PBEsol gives orthorhombic Co3Pt2PdNi2 (Pmmm) (+1.2% uniaxial strain along [001]) a power reflection coefficient at 589 nm of 71.44 %, a 589 nm refractive index of 2.571, an extinction coefficient k at 589 nm of 4.822, a 193 nm refractive index of 1.207 and an extinction coefficient k at 193 nm of 1.700.
r2SCAN predicts that hexagonal Sc3Ru3Ge2Si (P-62m) has a B0 of 162 GPa.
r2SCAN gives orthorhombic Sc3AsO7 (C222_1) a na of 2.107, a refractive index for light polarized along the b axis of 2.117 and an index of refraction for c-polarized light of 2.110.
r2SCAN gives tetragonal Mg2AuIn2 (I4/mmm) an Au 5d projected DOS at the Fermi level (states/eV per Au atom) of 0.048, an In 5s projected DOS at the Fermi level (states/eV per In atom) of 0.11 and an In 5p projected DOS at the Fermi level (states/eV per In atom) of 0.36.
r2SCAN predicts that monoclinic Cu2CdSiSeS3 (Cm) has an occupation n_3d per Cu atom of 9.8, a Cu 3d-band center vs. VBM (occupied states) of -1.65 eV, an occupation n_4d per Cd atom of 10, a Cd 4d-band center vs. VBM (occupied states) of -8.98 eV, an occupation n_3p per Si atom of 2.2 and an occupation n_4p per Se atom of 4.8.
r2SCAN gives monoclinic BaZrWN4 (P2_1/m) a G of 19.8 GPa, an elastic modulus of 54.7 GPa, a Poisson coefficient of 0.38, a crystallographic density Dx of 6.51 g cm⁻³, a bulk modulus B of 70.5 GPa and a universal elastic anisotropy index of 25.
r2SCAN predicts that Zn4Se3S (P-43m) (remark: signs depend on the cell's orientation) has a piezoelectric coefficient d14 of -0.6 pC/N.
optB88-vdW gives orthorhombic BFCl2 (Cmcm) a lowest optical-branch frequency at the BZ center (negative for an imaginary mode) of 42.12 cm⁻¹.